Simulation summary

Ca3EuSe2S2 [I4/mmm] was studied in r2SCAN+rVV10, where its cell volume (16 atoms) equals 399.4 Å³.
Within PET-OMAD-S (machine-learned potential), SnSb [Pmna] is found to have a cell volume (Z = 4) of 220.4 Å³.
Within DFT (PBEsol), La6As3P [Cm] is found to have a cell volume of 640.1 Å³ and a number of formula units Z of 2.
GdKO2 [R-3m] was studied in DFT (PBEsol), where its cell volume (hexagonal axes, 12 atoms) equals 195.9 Å³.
Within MS2, OsB [P-6m2] is found to have a cell volume (Z = 1) of 20.45 Å³ and a volume per atom of 10.22 Å³.
Zr2As [I4/mmm] was studied in DFT (PBEsol), where its cell volume (12 atoms) equals 229.3 Å³.
Na5CsTe3 [P-3m1] was studied in r2SCAN+rVV10, where its cell volume (Z = 2) equals 636.5 Å³ and its volume per atom equals 35.36 Å³.
Within DFT-LDA, Al2Cs2Sb2S [C2/m] is found to have a cell volume of 447.4 Å³, a number of formula units Z of 2 and a volume per atom of 31.95 Å³.